{"formula": "CdBeSSe", "sg": "Pmn21", "case": "+0.8% biaxial strain in the (001) plane", "xc": "r²SCAN", "lowest optical phonon at the zone centre (negative if imaginary) [cm⁻¹]": 47.65, "mean electronic relative permittivity": 5.621, "long-wavelength refractive index (mean over directions)": 2.371}